Calculated properties

Si(110) grown on Ga₂AsP(112) [zincblende (110)], lattice match 2; r2SCAN+rVV10 (remark: not checked against measurements); valence band lineup (Si measured from Ga₂AsP): -0.01 eV; conduction band lineup (Si measured from Ga₂AsP): -0.65 eV
Cmc21 Ca3Ti2O7(100) on P21/c La2Si2O7(011); r2SCAN+rVV10 with HSE06 band edges; valence band lineup (Ca₃Ti₂O₇ measured from La₂Si₂O₇): 0.55 eV; conduction band lineup (Ca₃Ti₂O₇ measured from La₂Si₂O₇): -2.37 eV